Calculated properties

Substitutional Ca on the Mg site (next to 12 Mg) in Mg₃Sc₂Ru intermetallic [P4/mmm, #123] (1 in 27) was studied in HSE12s, where its density of states within about 0.4 eV of the Fermi level equals 0.352 states/eV per atom. Within DFT-HSE06, Pd substituting for Ru in Ru2B3 [P63/mmc] (3.57% Pd) is found to have a density of states within about 0.4 eV of the Fermi level of 0.147 states/eV per atom. the lutetium gold arsenide LuAu₃As₂ [C2/m, #12] (on the lattice of LaAu3As2) was studied in DFT-r2SCAN (remark: doubtful: a control may not isolate what it is meant to, or may not be quite as described), where its density of states within about 0.4 eV of the Fermi level equals 0.328 states/eV per atom. ZrRuSi [Pnma] was studied in DFT (LDA) (remark: doubtful: the average over energy may be far from the value at the Fermi level itself, and can even change the other way), where its density of states within about 0.4 eV of the Fermi level equals 0.550 states/eV per atom. A neutral Sb antisite on the Rh site (4-fold site) in lanthanum manganese rhodium antimonide La₂MnRh₃Sb₄ [P-4m2, #115] (30-atom cell) was studied in vdW-DF-C09, where its density of states within about 0.4 eV of the Fermi level equals 0.539 states/eV per atom, its spin polarisation near the Fermi level equals -22.02 %, its net spin moment of the cell equals 10.3 μB and its largest spin moment on one atom equals 3.420 μB. the tin lead silicide Sn₅Pb₄Si₃ [P3m1, #156] was studied in LAK, where its density of states within about 0.4 eV of the Fermi level equals 0.174 states/eV per atom. Within DFT-r2SCAN, Hf2MoFe3 [R-3m] (remark: not the ground state) is found to have a density of states within about 0.4 eV of the Fermi level of 0.678 states/eV per atom, a spin polarisation near the Fermi level of 19.89 % and a largest spin moment on one atom of 2.412 μB. the calcium niobium iron sulfide Ca₃NbFe₂S₉ [P-3m1, #164] (on the lattice of Sr3NbFe2S9) was studied in mBEEF, where its density of states within about 0.4 eV of the Fermi level equals 0.385 states/eV per atom, its spin polarisation near the Fermi level equals -29.86 % and its largest spin moment on one atom equals 3.294 μB.